BiSb3S2Se2Te2 in Cm by rev-vdW-DF2 → volume of the conventional unit cell (20 atoms) 571.1 Å³
ferroelectric lithium metaniobate in #161 by DFT-LDA → volume of the conventional unit cell (hexagonal axes) 307.2 Å³, number of atoms in the cell 30, volume per atom 10.24 Å³
BeB2C2 in #59 by r²SCAN → unit-cell volume (Z = 4) 155.6 Å³
Mn5SrBa2 in #40 by GGA-PBE → unit-cell volume 838.4 Å³, number of formula units Z 4
PtFe3 in #71 by EAM (force field) → cell volume V 92.44 Å³, number of formula units Z 2
PbTa3 in #121 by HSEsol → unit cell volume 622.8 Å³, number of atoms in the cell 32
MgCaK2As2 in #115 by HSE → unit-cell volume (6 atoms) 179.9 Å³
Al5NAs2Sb2 in #160 by N12 → unit cell volume (hexagonal axes) 659.8 Å³, number of atoms in the cell 30, volume per atom 21.99 Å³
B5P2AsSb2 in #44 by vdW-DF → cell volume (Z = 2) 309.1 Å³
Bi2AlGa in #156 by r²SCAN → unit cell volume 128.7 Å³, number of formula units Z 1
Ga3InN3As in #156 by BEEF-vdW → volume of the unit cell (8 atoms) 125.6 Å³
LiInSe2 (lithium selenoindate) in #141 by r2SCAN+rVV10 → unit cell volume 345.8 Å³, number of formula units Z 4
UMnLi2Cl8 in #10 by r2SCAN+U+rVV10 → volume of the conventional unit cell 281.6 Å³, number of formula units Z 1
CoNi2Mn in #139 by GGA-PBEsol → unit cell volume 85.01 Å³, number of formula units Z 2
Cs2MnBr4 (cesium tetrabromomanganate) in #62 by r2SCAN+U+rVV10 → unit cell volume (28 atoms) 1066 Å³
SnZn2Co2Si in #38 by GGA-PBEsol → unit cell volume 179.4 Å³, number of formula units Z 2